With PET-MAD-S 1.6 (machine-learned potential), we obtain for Fr2Pd3Te4 (space group Fmmm) a unit cell volume of 1290 Å³ and a number of atoms in the cell of 36.

With BEEF-vdW, we obtain for AgAsO3 (space group C2/m) a unit cell volume (Z = 4) of 260.1 Å³.

With BEEF-vdW, we obtain for Ba4PdCuZn2 (space group P-6m2) a unit cell volume of 312.4 Å³ and a number of formula units Z of 1.

Calculations on Sn2Se3 (space group Pnma) with PBEsol yield a unit cell volume (20 atoms) of 513.4 Å³.